Calculated properties

In5Ga3P4As4 in R3m was studied in HISS, where its computed widest gap near the Fermi level equals 1.006 eV and its computed gap between filled and empty levels equals 1.006 eV.